First-principles data

r²SCAN predicts that Ca4ZrTi3Ge4O20 in P-1 has a cell volume V of 394.9 Å³ and a number of formula units Z of 1. DFT-LDA predicts that NaYNi₄Si₂ in No. 187 has a cell volume V (Z = 1) of 123.7 Å³. HSE gives CsRbTl<sub>2</sub>Hg<sub>2</sub>S<sub>4</sub> in P2, No. 3 a cell volume V of 387.1 Å³ and a number of formula units Z of 1. r²SCAN+U+rVV10 gives RbMn<sub>2</sub>Cl<sub>6</sub> in P4/mmm, No. 123 a cell volume V (9 atoms) of 234.0 Å³. optB88-vdW gives B<sub>2</sub>Al<sub>2</sub>N<sub>3</sub>As in Pmm2, No. 25 a cell volume V (Z = 1) of 82.63 Å³. GGA-PBEsol predicts that Ba<sub>4</sub>Te<sub>3</sub>Se in Pm-3m, No. 221 has a cell volume V of 323.2 Å³ and a number of formula units Z of 1. GGA-PBEsol gives Ti2MnIr2PdMg2 in P-4m2 a cell volume V of 114.9 Å³ and a number of formula units Z of 1. GGA-PBEsol predicts that MnRuCoGa in R3m, No. 160 (remark: doubtful) has a cell volume V (hexagonal axes, Z = 3) of 146.4 Å³. PBE+D3(BJ) predicts that InB<sub>7</sub>P<sub>8</sub> in P-6m2, No. 187 has a cell volume V of 266.4 Å³ and a number of atoms in the cell of 16. r²SCAN predicts that Mg2PI in R3m has a cell volume V (hexagonal axes, Z = 3) of 306.1 Å³. r²SCAN+rVV10 predicts that HgSi8S in R3m has a cell volume V (hexagonal axes, Z = 3) of 627.3 Å³. r²SCAN+rVV10 gives C<sub>16</sub>H<sub>12</sub>Cl<sub>2</sub>O<sub>2</sub>S in P-1, No. 2 a cell volume V of 697.0 Å³, a number of formula units Z of 2 and a volume per atom of 10.56 Å³.